r²SCAN+U run on Co2ZnCaF8 in Cmmm, at 300 K finished: lattice thermal conductivity (a) = 3.9 W/(m K), lattice thermal conductivity (b) = 3.0 W/(m K), lattice thermal conductivity (c) = 5.1 W/(m K)
r²SCAN+rVV10 with HSE06 band edges run on Mg3Sb2 in P-3m1, Li on Mg's site, site 1a at 0 0 0, in the growth that favours it most finished: formation energy with Fermi level at valence band top (charge 0) = 0.36 eV, formation energy with Fermi level at valence band top (charge -1) = 0.37 eV
r²SCAN run on Cd2BaK2O4 in C2/m (remark: without LO-TO splitting) finished: top optical phonon = 495 cm-1
r²SCAN run on PtY6Se3S2 in C2/m finished: states at Fermi level with spin-orbit coupling = 0.40 per eV per atom
r²SCAN+rVV10 run on Fm-3m KCl(100) on R-3m NaRhO2(10-14) finished: work of separation = 0.435 J/m², shortest distance across = 2.52 Å, interface dipole = -1.04 eV
r²SCAN+rVV10 run on Cs3AsSe4(001) in Pnma, top layer Se, then 2 Cs finished: tensile surface stress averaged over directions = 0.2 N/m
HSE06+D3(BJ) run on Zr4S4Se3Te in P3m1 finished: calculated band gap = 0.00 eV
r²SCAN+rVV10 run on YTmRb2Te4 in P2/m finished: electron density of states mass = 1.1 m_e, effective density of conduction states at 300 K = 2.8e+19 per cm³, distance to the next conduction band = 0.01 eV, hole mass = 0.53 m_e, hole density of states mass = 1.1 m_e, effective density of valence states at 300 K = 2.7e+19 per cm³
r²SCAN+rVV10 run on Bi2O2Se (103) grown on PtP2 (110) finished: work of separation = 1.09 J/m², shortest distance across = 1.58 Å, interface dipole = -0.975 eV
r²SCAN run on Nb3Sc2Ge4 in Pnma finished: electrons per atom (filled shells, Ge 4p) = 3.0, band centre from the Fermi level (filled shells, Ge 4p) = -3.12 eV
rVV10 run on Nb5Te2 in I4/mmm finished: energy of formation = -0.19 eV/atom
RPBE run on Al3Ru4Ta in Im-3m, compare: mixture finished: volume in RPBE = 14.41 Å³ per atom, formation energy in RPBE = -0.666 eV per atom
r²SCAN run on AlPd6Ni in Cmmm finished: energy of formation = -0.30 eV/atom
r²SCAN run on Mn2Si in Immm finished: mean Bader basin volume (Mn) = 11.4 Å³, mean Bader basin volume (Si) = 15.2 Å³
r²SCAN+rVV10 run on MoN (11-20) grown on Li2O (111) (remark: this method failed a lab check: work of separation) finished: work of separation = 1.47 J/m²
r²SCAN run on V5SiB2 in I4/mcm, (101) surface, ending in half a plane of V over V and B finished: tensile surface stress averaged over directions = 1.8 N/m